ErTeI (Pmmn), temperature: 300, carriers: holes, doping: 19 | r²SCAN's bands with HSE06's correction to the gap (with spin-orbit coupling) (remark: 4f levels left out) | calculated band gap in the presence of spin-orbit coupling 1.59 eV
AgMg2InS4 (Pmn21), temperature: 300, bands: hse06, carriers: holes, doping: 19 | derived from HSE06 and from r²SCAN's bands fitted to HSE06's (with spin-orbit coupling) | calculated band gap in the presence of spin-orbit coupling 2.87 eV
LuHI₂ (R3m), temperature: 300, carriers: holes, doping: 19 | r²SCAN's bands with HSE06's correction to the gap (with spin-orbit coupling) | calculated band gap in the presence of spin-orbit coupling 3.57 eV
CsLuCdTe3 (Cmcm), temperature: 300, bands: hse06, carriers: electrons, doping: 19 | derived from HSE06 and from r²SCAN's bands fitted to HSE06's (with spin-orbit coupling) | calculated band gap in the presence of spin-orbit coupling 1.92 eV